Calculated properties

Crystal; Space group; Theory; Remark; Result
MgCr2SnO6; R3; DFT (PBEsol); -; "cell volume (hexagonal axes, 30 atoms) 310.1 Å³; volume per atom 10.34 Å³"
HgSnCO; R3m; DFT (PBE); -; "cell volume (hexagonal axes) 206.3 Å³; number of formula units Z 3"
Cs5Co2F12; P4/m; r²SCAN+U; -; "cell volume 380.0 Å³; number of formula units Z 1"
Sb4Te2Se; R-3m; PET-MAD-S 1.6 (machine-learned potential); doubtful: it relaxed to a cell whose proportions differ from the given one's by over 8%; "cell volume (hexagonal axes) 690.8 Å³; number of formula units Z 3"